DFT results

tetragonal K$_2$CuAuCl$_6$ (No. 139) / hybrid DFT (HSE06) / onset of strong absorption (10 per μm): 0.705 eV / refractive index at 589 nm: 0.964 / extinction coefficient at 589 nm: 1.795 / refractive index at 193 nm: 1.568 / extinction coefficient at 193 nm: 0.349
tetragonal Co$_2$Zn (No. 139) / DFT (r2SCAN) / volume: 11.6 Å³/atom
tetragonal Ti$_5$MnFe$_4$ (No. 123) / DFT (r2SCAN) (remark: metallic, and in good metals electrons carry most of the heat) / bulk over shear modulus: 1.72 / longitudinal sound speed: 6.82 km/s / transverse sound speed: 3.90 km/s / mean sound speed: 4.33 km/s / Debye temperature: 552 K / minimum lattice thermal conductivity: 1.5 W/(m K)
As$_2$Te$_3$ (001) [C2/m] covered by SrZnF$_4$ (001) [I4$_1$/a] / r2SCAN+rVV10 / work of separation: 0.27 J/m² / shortest distance across: 2.90 Å / interface dipole: -0.04 eV
monoclinic MgBe$_2$SeS$_2$ (No. 9), [001] axis strained uniaxially by -2.4% / DFT-PBEsol / volume: 17.4 Å³/atom
tetragonal Al$_2$Se$_2$Te (No. 109) / DFT-PBEsol / energy of formation: -0.69 eV/atom
amorphous silicon-nitrogen-oxygen (36.4 at.% Si, 18.2 at.% N and 45.5 at.% O), substitutional Os impurity at the Si site / hybrid DFT (HSE06) (remark: this method failed its lab check in oxides; a learned potential made the glass; HSE06 spreads holes too much in silica) / standard deviation over sites of the transition level above valence band (+1/0): 0.34 eV / standard deviation over sites of the transition level above valence band (0/-1): 0.38 eV / standard deviation over sites of the transition level above valence band (-1/-2): 0.71 eV
Ba2ZnGe3 (P63/mmc) / DFT (r2SCAN) / states at the Fermi level per eV per atom of its element (Ba 5d): 0.18 / states at the Fermi level per eV per atom of its element (Zn 3d): 0.008 / states at the Fermi level per eV per atom of its element (Ge 4s): 0.018 / states at the Fermi level per eV per atom of its element (Ge 4p): 0.14
BaSrY4Cu2O10 (Pmc21) / r2SCAN+U / field gradient Vzz (Ba): 12.8 ×10²¹ V/m² / field gradient's asymmetry (Ba): 0.04 / quadrupole coupling size (Ba): 72.9 MHz / highest NQR line (Ba): 36.5 MHz / field gradient Vzz (Sr): 6.61 ×10²¹ V/m² / field gradient's asymmetry (Sr): 0.61
orthorhombic In$_5$As$_3$Se$_3$ (No. 25) / r2SCAN+rVV10 / mean phonon frequency (In): 122 cm-1 / mean phonon frequency (As): 176 cm-1 / mean phonon frequency (Se): 134 cm-1
trigonal MgAl$_2$GeO$_6$ (No. 164), (0001)-plane biaxial strain: -1.6% / rev-vdW-DF2 / energy relative to the unstrained cell: 6.784 meV/atom / mean in-plane stress, positive in tension: -6.461 GPa
tetragonal CuMnFeS$_4$ (No. 91) / DFT (r2SCAN) / field gradient Vzz (Cu): 0.42 ×10²¹ V/m² / field gradient's asymmetry (Cu): 0.86 / quadrupole coupling size (Cu): 2.24 MHz / highest NQR line (Cu): 1.25 MHz / field gradient Vzz (Mn): 0.33 ×10²¹ V/m² / field gradient's asymmetry (Mn): 0.01
tetragonal Hf$_4$ZrN$_5$ (No. 87) / DFT (r2SCAN) / nearest neighbours (Hf–N): 2.24 Å / nearest neighbours (Zr–N): 2.27 Å
(100)-oriented monoclinic Pd$_2$GeSi surface (No. 4), 4.9 Å thick / r2SCAN+rVV10 / work function: 4.58 eV
praseodymium indate perovskite, native In interstitial, growth conditions giving the lowest defect formation energy / r2SCAN with HSE06 band edges (remark: further charges may be stable) / formation energy with Fermi level in mid gap: 3.38 eV
trigonal NaPdTeO$_6$ (No. 163) / DFT (r2SCAN) / site moments (Pd): 0.22 μB / site moments (O): 0.12 μB